Co₈Ru (space group I4/mmm, tetragonal) by DFT (r2SCAN) => volume of the unit cell (18 atoms) 203.8 Å³
fcc Sn by AM05 (remark: doubtful: the k-mesh, or the interpolation on it, may be too coarse) => volume of the unit cell 106.0 Å³, number of atoms in the cell 4, volume per atom 26.49 Å³
Pt2Co3In3 (space group P-62m) by PET-OMat-S (machine-learned potential) => volume of the unit cell (8 atoms) 136.3 Å³
TaCo2Ni (space group R-3m) by SevenNet-0 (machine-learned potential) => volume of the unit cell (hexagonal axes, 36 atoms) 436.3 Å³, volume per atom 12.12 Å³
AlScCs₂S₄ (space group I4̄, tetragonal) by r2SCAN+rVV10 => volume of the unit cell (16 atoms) 489.4 Å³
In₅IrZr (space group P4/mmm, tetragonal) by DFT (r2SCAN) => volume of the unit cell (7 atoms) 152.9 Å³
PbZn3Se2Te2 (space group Pm) by DFT (r2SCAN) => volume of the unit cell 227.5 Å³, number of atoms in the cell 8, volume per atom 28.43 Å³
CuRu₂ (space group P4/mmm, tetragonal) by DFT (PBE) => volume of the unit cell (3 atoms) 46.83 Å³
h-BN (space group P63/mmc) by r2SCAN+rVV10 => volume of the unit cell 35.39 Å³, number of atoms in the cell 4
TiSi (space group Cmmm, orthorhombic) by DFT (PBE) => volume of the unit cell 58.27 Å³, number of formula units Z 2, volume per atom 14.57 Å³
SnIn₄Eu₂Sr (space group Cmcm, orthorhombic) by PBE+U => volume of the unit cell 999.7 Å³, number of atoms in the cell 32
Mg₂K₂AsSb (space group P4mm, tetragonal) by DFT (PBEsol) => volume of the unit cell (6 atoms) 172.7 Å³